Computed values

When barium chromium sulfide (BaCr5S8) (space group C2/m, monoclinic) is calculated with r²SCAN, the largest spin moment within a sphere is 2.90 μB.
We ran r²SCAN on lithium protactinium zirconium selenide (Li4Pa3ZrSe8) (space group R-3m, rhombohedral) and found that its largest spin moment within a sphere is 1.29 μB.